DFT results

Formula  Symmetry  Functional  Result
CdGeSe$_2$  P4mm, no. 99  r2SCAN+rVV10  cell volume (Z = 1) 95.54 Å³; volume per atom 23.88 Å³
ZrIrSi  P-62m  SG4  cell volume (9 atoms) 141.4 Å³